Computed values

DFT (r2SCAN) predicts that ScZr2Co9 [R-3m, #166] has a states at the Fermi level of 0.99 per eV per atom.
DFT (r2SCAN) predicts that ZrNi3B [Pm-3m, #221] has a volume of 11.9 Å³ per atom.